Simulation summary

We ran PBEsol on orthorhombic Ta₅TiC₃N₃ [#44] and found that its conventional cell volume (24 atoms) is 277.1 Å³.

We ran GFN1-xTB (tight binding) on trigonal InGa₅N₆ [#157] and found that its cell volume is 162.6 Å³ and its number of atoms in the cell is 12.

We ran HSE06 on tetragonal TiPtNi₂Ge₂ [#99] and found that its unit-cell volume (6 atoms) is 82.36 Å³.

We ran EAM (force field) on monoclinic TiMo [#11] and found that its unit-cell volume is 66.60 Å³ and its number of atoms in the cell is 4.

When monoclinic InGaAl₂N₃P [#8] is calculated with PBEsol, the unit-cell volume is 222.5 Å³, the number of formula units Z is 2 and the volume per atom is 13.91 Å³.

When trigonal FrCu₃S₂ [#164] is calculated with PBEsol, the unit cell volume is 163.1 Å³ and the number of atoms in the cell is 6.

We ran r2SCAN on trigonal La₂CN₂O₂ [#164] and found that its unit cell volume (Z = 1) is 116.4 Å³ and its volume per atom is 16.63 Å³.

When tetragonal Cr₈Al₃B [#89] is calculated with LDA, the volume of the conventional unit cell is 137.6 Å³ and the number of formula units Z is 1.

We ran mBEEF on KMg3CdP3 [Pmm2] and found that its unit cell volume is 191.4 Å³ and its number of atoms in the cell is 8.

When rhombohedral Mg₄Zn₂Ga [#166] is calculated with r2SCAN, the conventional cell volume (hexagonal axes) is 412.2 Å³ and the number of formula units Z is 3.

When orthorhombic NaH₄BO₄ [#32] is calculated with r²SCAN+rVV10, the unit-cell volume (Z = 2) is 158.6 Å³.

We ran SevenNet-0 (machine-learned potential) on orthorhombic ZrO₂ [#62] and found that its cell volume V (Z = 4) is 264.7 Å³.

We ran PBE on cubic Hf₂Ru₃RhSi₂ [#224] and found that its unit cell volume (Z = 2) is 239.0 Å³.

When Bi2SiTe4 [R-3m] is calculated with HSE06+D3, the conventional cell volume (hexagonal axes, 21 atoms) is 621.4 Å³.

We ran r²SCAN+U+rVV10 on monoclinic CoHfF₆ [#12] and found that its unit cell volume (16 atoms) is 208.3 Å³ and its volume per atom is 13.02 Å³.

When trigonal HgTe [#154] is calculated with r²SCAN+D4, the volume of the conventional unit cell (6 atoms) is 188.9 Å³.